Computed values

Within r²SCAN+U, MgMnTeO6 [P312, trigonal] (at 300 K) is found to have a phonon thermal conductivity (κph) of 13 W/m-K, a lattice contribution to thermal conductivity in the isotopically pure limit of 14 W/m-K, a phonon thermal conductivity for a grain size of 100 nm of 8.3 W/m-K, a phononic thermal diffusivity of 5.0 mm²/s, a constant-volume heat capacity of 2.70 MJ/(m³ K) and a specific-heat-weighted anharmonic phonon linewidth in percent of frequency of 0.99.